DFT results

Calculations on PtIrNi (P4/nmm, No. 129) with r²SCAN yield an average QTAIM charge of Ni of 0.38 e, an average QTAIM charge of Ir of -0.15 e and an average QTAIM charge of Pt of -0.23 e.
Calculations on MoCrSr2O6 (C2/m, No. 12) with r2SCAN+U yield a maximum spin moment within an atomic sphere of 2.31 Bohr magnetons.
With r2SCAN+rVV10, we obtain for tetragonal CaHCl (001) on a tetragonal CuGaSe2 (101) substrate, lattice match 2 an ideal work of separation of 0.162 J/m², a smallest cross-interface atomic separation of 3.33 Å and a potential step due to the interface dipole of -0.0129 eV.
With r²SCAN, we obtain for In3ZnCa3Ge2 (P-62m, No. 189) a C11 of 97.2 GPa, a C12 of 40.6 GPa, a C13 of 24.1 GPa, a C33 of 106 GPa and a C44 of 35.7 GPa.
With r2SCAN+rVV10, we obtain for amorphous 77.8SiO2·7.2La2O3·11.1ZrO2·3.9P2O5 (remark: a learned potential made the glass) a volumetric mass density of 3.14 g/cm^3.
With r²SCAN, we obtain for Zn2MnH5 (Imm2, No. 44) a formation energy per atom of 0.01 eV per atom.
With r2SCAN+rVV10, we obtain for MgBr2 (P-3m1) a DOS effective mass md* of the conduction band of 0.30 mₑ, an effective conduction band density of states (300 K) of 4e+18 per cm³, a gap to the next-higher conduction band of 1.38 eV, a hole effective mass mp* of 1.3 mₑ, a density-of-states mass md* for holes of 2.2 mₑ and a Nv at 300 K of 8.4e+19 per cm³.
With r²SCAN, we obtain for Pd5NiSc2 (Pbam, No. 55) a zz component of the Sc electric-field-gradient tensor in its principal axis system of -0.16 ×10²¹ V/m², an asymmetry parameter of the electric field gradient at Sc of 0.13, an abs(CQ) for Sc of 0.831 MHz, a highest-frequency Sc NQR line of 0.178 MHz, a zz component of the Ni electric-field-gradient tensor in its principal axis system of -4.66 ×10²¹ V/m² and an asymmetry parameter of the electric field gradient at Ni of 0.39.